1. Sr₄Mn₄Sn₃Ge [I4mm, no. 107]: GGA-PBEsol (remark: not the ground state) magnetic moment 14.63 μB/formula unit